At the r2SCAN level, LaCoGa$_{4}$ in Pmma, no. 51 shows a shortest Co–Ga distance of 2.28 Å and a shortest La–Co distance of 3.04 Å.
According to r2SCAN, RhPdGe$_{2}$ in Pmn2$_{1}$, no. 31 has a germanium 4p occupation number per atom of 2.6 and a centroid of the occupied Ge 4p PDOS (E$_{F}$ = 0) of -3.87 eV.
According to r2SCAN, monoclinic NiCo$_{2}$Se$_{4}$ in C2/m, no. 12 has a modulus of rigidity of 46.9 GPa, an elastic modulus of 118 GPa, a Poisson's coefficient ν of 0.26, a ρ of 7.00 g/cm^3, a bulk modulus B of 76.6 GPa and a universal elastic anisotropy index of 0.50.
At the r2SCAN level, Zr$_{12}$AlSn$_{3}$ in P4/mmm, no. 123 shows a wavelength at the reflectance minimum of 580 nm and a R at the reflectance dip of 51 %.
According to r2SCAN, Mg$_{2}$SiO$_{4}$ in I$\bar{4}$2d, no. 122 (at 1.5 GPa) has a frequency of the lowest Γ-point optical mode (negative values denote imaginary frequencies) of 131.1 cm^-1, a one-third of the trace of the high-frequency dielectric tensor of 2.673, a mean long-wavelength refractive index of 1.635 and a signed birefringence (n$_{ε}$ − n$_{ω}$) of -0.014. In the lab, Mg2SiO4 (forsterite, Pnma) at ambient pressure shows a size of the birefringence of 0.035 (at 589 nm, gamma minus alpha). In the lab, Mg2SiO4 (olivine) at ambient pressure shows a refractive index of 1.651 (at 589 nm, mean index).
At the HSE06+SOC level, Ca2Zn2P3 in C2/m shows an intrinsic Seebeck coefficient along the direction of highest electrical conductivity at 600 K of 23 μV K⁻¹, an intrinsic Seebeck coefficient along the direction of highest electrical conductivity at 900 K of 14 μV K⁻¹, a zero-doping Seebeck coefficient at 600 K in the second most conductive principal direction of 115 μV K⁻¹, a zero-doping Seebeck coefficient at 900 K in the second most conductive principal direction of 76 μV K⁻¹, a thermoelectric power of the undoped crystal along its least conducting principal axis at 600 K of -352 μV K⁻¹ and a thermoelectric power of the undoped crystal along its least conducting principal axis at 900 K of -280 μV K⁻¹.
At the r2SCAN level, CaPtZn$_{2}$Ge in Imm2, no. 44 shows a volume-normalized absorption cross section of a small nanosphere in water (400–700 nm) of 28 μm²/μm³ and a volume-normalized absorption cross section of a small nanosphere in water (700–1350 nm) of 5.7 μm²/μm³.
At the r2SCAN level, NaPmPt4 in F-43m shows a closest Pt–Pt contact distance of 2.68 Å, a shortest Na–Pt distance of 3.16 Å and a shortest Pm–Pt distance of 3.16 Å.
At the r²SCAN+SOC level, conduction electrons in Y$_{2}$Hf$_{2}$O$_{5}$S$_{2}$ in I4/mmm, no. 139 shows a (S²σ/τ)_max at room temperature subject to abs(S) ≥ 100 μV/K of 5.0 ×10¹⁰ W/(m K² s) and a (S²σ/τ)_max at T = 600 K subject to abs(S) ≥ 100 μV/K of 13 ×10¹⁰ W/(m K² s).
According to HSE06, C16H12BrNO3 in P-1 has a computed direct band gap of 3.46 eV and a computed energy gap including spin-orbit interaction of 3.44 eV.
According to r²SCAN+U, Mg$_{2}$ZnMnO$_{4}$ in I$\bar{4}$2m, no. 121 (at 300 K) has a frequency at which the normalised accumulated lattice thermal conductivity for 100 nm crystallites reaches 50% of 122 cm^-1 and a frequency at which the normalised accumulated lattice thermal conductivity for 100 nm crystallites reaches 90% of 256 cm^-1.
According to PBEsol, Zr8CN in Fm-3m (remark: without LO-TO splitting) has a maximum zone-center phonon frequency (no LO-TO splitting) of 534 cm^-1.
At the r²SCAN+U level, NaZnMoF$_{6}$ in P$\bar{3}$1c, no. 163 shows a Curie–Weiss temperature of -1.8 K.
According to r²SCAN+rVV10, Si(100) (Fd$\bar{3}$m) covered by NbP(001) (I4$_{1}$md), lattice match 3 has a shortest nearest-neighbour distance across the interface of 2.42 Å.
At the r2SCAN level, Ba$_{2}$CaF$_{8}$ in C2/m, no. 12 shows an electronic density of states at the Fermi level N(E$_{F}$) of 0.12 per eV per atom.
At the r2SCAN level, Tl$_{3}$Mg$_{2}$ZnF$_{9}$ in P$\bar{3}$m1, no. 164 shows a magnitude of the Zn quadrupole coupling constant of 0.295 MHz and a highest NQR transition frequency for Zn of 0.089 MHz.
At the r2SCAN level, Hf$_{3}$ZrN in Pm$\bar{3}$m, no. 221 shows a hafnium 5d occupation number per atom of 2.8, a centroid of the occupied Hf 5d PDOS (E$_{F}$ = 0) of -1.79 eV, a zirconium 4d occupation number per atom of 3.1, a centroid of the occupied Zr 4d PDOS (E$_{F}$ = 0) of -1.14 eV, a nitrogen 2p occupation number per atom of 4.1 and a centroid of the occupied N 2p PDOS (E$_{F}$ = 0) of -4.84 eV.
According to r²SCAN+rVV10, RhGeTe$_{4}$ in C2/m, no. 12 has a second-order elastic constant C$_{46}$ of -18.4 GPa.
At the r²SCAN+rVV10 level, Ge$_{8}$Sb$_{8}$Te$_{84}$ glass (at.%) (remark: a learned potential made the glass; its conductivities tend to be high) shows a Cahill-Pohl minimum thermal conductivity at room temperature of 0.23 W/m-K, a κ$_{min}$ (Cahill-Pohl, high-T limit) of 0.23 W/m-K, a longitudinal speed of sound of 2.18 km/s and a transverse acoustic velocity of 1.16 km/s.
At the r2SCAN level, Dion–Jacobson CsNdTa$_{2}$O$_{7}$ in P4/mmm, no. 123 shows an electron density-of-states effective mass of 1.2 m0, a conduction band effective density of states N$_{c}$ at room temperature of 3.2e+19 cm^-3, an energy offset of the second conduction band from the first of 0.18 eV, a hole mass of 2.7 m0, a valence band DOS mass of 4.8 m0 and a N$_{V}$ (300 K) of 2.7e+20 cm^-3.
At the r2SCAN level, Li$_{11}$Nb$_{12}$O$_{36}$ in P1, no. 1 shows an electron effective mass of 4.40 m0.
At the optB88-vdW level, W$_{2}$Mo$_{4}$C$_{5}$Si in P3m1, no. 156 shows an average DOS within approximately ±0.4 eV of the Fermi level of 0.350 states/eV per atom.
According to HSE06, PdF2 in Pa-3 has a computed direct band gap of 3.16 eV.
According to r2SCAN, Sc$_{4}$AuInC$_{2}$ in P$\bar{6}$m2, no. 187 has a computed band gap of 0.00 eV.
At the r2SCAN level, NaY(NH2)4 in Cc shows an electron effective mass along the b axis of 0.43 m0, an effective mass m$_{n}$* for electrons 4° away from [101] of 0.48 m0 and an effective mass m$_{n}$* for electrons 7° away from [10$\bar{1}$] of 0.52 m0.
At the r²SCAN+SOC level, FePt6Cu5 in Immm shows a magnetocrystalline anisotropy energy per unit volume of 1.80 MJ/m³, a magnetic anisotropy ΔE of 1.8 meV per magnetic atom, an anisotropy field of 13 T, a magnetic hardness parameter √(K/(μ₀M_s²)) of 4.42, a theoretical (BH)_max of 23 kJ/m³ and a spin-only magnetisation of 0.34 T.
According to r2SCAN, NaLiCe$_{2}$S$_{4}$ in Imma, no. 74 has a magnitude of the Li quadrupole coupling constant of 0.0053 MHz and a highest NQR transition frequency for Li of 0.0027 MHz.
According to r2SCAN, alpha-quartz SiO2 in P3221 has a formation energy per atom of -3.06 eV/atom. In the lab, it shows a formation enthalpy of -910.94 kJ/mol (alpha, 298 K).
At the revTPSS level, Ag$_{3}$PO$_{4}$ in P$\bar{4}$3n, no. 218 shows a median energy of optical excitations of 6.581 eV.
According to r2SCAN, Ti$_{2}$O(PO$_{4}$)$_{2}$ in P$\bar{1}$, no. 2 (at 300 K) has a κ-weighted median phonon group velocity for transport along the most conductive direction of 2.4 km/s.
At the PBEsol level, FeMnAl2 in P4/mmm shows a frequency of the lowest Γ-point optical mode (negative values denote imaginary frequencies) of 215.9 cm^-1.
According to r²SCAN+U, MnRhTiO6 in P-31c has a mean atomic volume of 9.8 A^3/atom.